DFT results

Formula; Space group; Method; Remark; Net magnetic moment [μB per formula unit]
Ba3FeSb2O6; P-3m1; DFT (PBEsol); not the ground state; 4.08
trigonal SSeZr; P3m1, No. 156; r2SCAN+rVV10; -; 0.00
tetragonal Br2Cl4K2Pa; I4/mmm, No. 139; r2SCAN+rVV10; -; 1.00
rhombohedral GaO (gallium monoxide); R-3, No. 148; DFT (r2SCAN); -; 0.00
tetragonal MnO6Si2Sr; I4/m, No. 87; r2SCAN+U; -; 0.00
LiBa6ScTe4S6; P-3; r2SCAN+rVV10; -; 0.00
orthorhombic CrCuF7Na2; Imma, No. 74; PBE+U; another spin order may be lower; 2.00
NiThS2; P21/c; r2SCANh; -; 0.00
monoclinic Co2Nb4PdTe12; C2/m, No. 12; r2SCAN+rVV10; -; 0.00
tetragonal Hf3O8Si; I-42m, No. 121; r2SCAN+rVV10; -; 0.00
AlWO4; C2/m; r2SCAN+U; -; 0.00
orthorhombic F7Li2MgNi; Imma, No. 74; PBE+U; -; 0.00
hexagonal BaCr9Ga3O19; P6_3mc, No. 186; r2SCAN+U; -; 0.00
TiFe6Co3; Pmmm; DFT (PBE); -; 18.70
rhombohedral BaF6Nb; R-3m, No. 166; DFT (r2SCAN); the magnetic order is undecided; 1.00
tetragonal FeGe3La; I4mm, No. 107; DFT-LDA; -; 0.00